{"compound": "Cu2ZnSiTe2S2", "space_group": "Fmm2", "system": "at 300 K", "method": "r²SCAN", "ω at 50% κph accumulation [cm^-1]": 36, "ω at 90% κph accumulation [cm^-1]": 57}
{"compound": "Cu4Al3", "space_group": "R3m", "system": "(11-20) surface, 5.4 Å film", "method": "HISS", "DOS within ~0.2 eV of EF [states/eV per atom]": 0.305}
{"compound": "C2N2TiZr3", "space_group": "R-3m", "method": "r²SCAN", "V/N [Å³ per atom]": 11.9}
{"compound": "GaPtZr (10-10) surface", "space_group": "P-62c", "system": "outermost layer half a layer of Ga, subsurface Zr", "method": "r²SCAN", "work function Φ [eV]": 4.23}
{"compound": "Ca6Au5Zn", "space_group": "Immm", "method": "r²SCAN", "E_f [eV/atom]": -0.71}
{"compound": "bixbyite In2O3", "space_group": "Ia-3", "system": "nitrogen on the oxygen site adjacent to an indium-site vacancy", "method": "HSE06", "metastable transition level ε(1+/0) measured from the VBM [eV]": 2.36, "metastable donor ionization energy (1+/0) [eV]": 0.24}
{"compound": "Co3GaNb2", "space_group": "P63/mmc", "method": "r²SCAN", "ρλ product along the least favorable axis [×10⁻¹⁶ Ω m²]": 22.7, "current spin polarization [%]": 38}
{"compound": "Be2N3P", "space_group": "Cmc21", "system": "silicon on the nitrogen site, Wyck. 4a, frac. coords. 0 0.35 0.86", "method": "r2SCAN with HSE06 band edges", "remark": "further charges may be stable", "transition level ε(1+/0) measured from the VBM [eV]": 2.45, "donor ionization energy (1+/0) [eV]": 3.88, "acceptor ionization energy (0/1−) [eV]": 3.76, "transition level ε(0/1−) measured down from the CBM [eV]": 2.57}
{"compound": "BaNd2O7Sc2", "space_group": "P42/mnm", "method": "r²SCAN", "remark": "4f levels left out", "E above hull [meV atom⁻¹]": 0.0, "crystal density [g/cm³]": 6.08}
{"compound": "defect antifluorite FeLi5O4", "method": "r2SCAN+U", "E_f [eV/atom]": -2.02}
{"compound": "GeTe6Y2Zr", "space_group": "C2/m", "method": "r2SCAN+rVV10", "crystal density [g/cm³]": 5.73, "E_hull (compound itself excluded from the hull) [meV atom⁻¹]": 88, "cohesive energy [eV/atom]": 4.47}
{"compound": "In2Mg6Zn", "space_group": "P-62m", "method": "PBEsol", "compression modulus [GPa]": 45}
{"compound": "CaYbInS4", "space_group": "Pnma", "system": "at 300 K", "method": "r2SCAN+rVV10", "lattice thermal conductivity [W/m-K]": 3.5, "phonon thermal conductivity of the isotopically pure crystal [W/m-K]": 3.5, "lattice thermal conductivity κL for 100 nm grains [W/m-K]": 2.0, "lattice thermal diffusivity [mm²/s]": 2.3, "volumetric heat capacity at constant volume [MJ/(m³ K)]": 1.51, "anharmonic phonon line width in % of frequency (heat-capacity-weighted average)": 1.6}
{"compound": "YPdAs", "space_group": "Pnma", "method": "r²SCAN", "compression modulus [GPa]": 115}
{"compound": "AlGaRb2Te4", "space_group": "Fddd", "method": "r2SCAN+rVV10", "E_f [eV/atom]": -0.86}
{"compound": "AgCu2PS4", "space_group": "Pmn21", "system": "-1.6% biaxial strain in the (001) plane", "method": "PBEsol", "lowest zone-centre optic mode frequency (negative when imaginary) [cm^-1]": 40.89, "average high-frequency dielectric constant": 9.406, "long-wavelength refractive index n∞ averaged over polarisation directions": 3.067}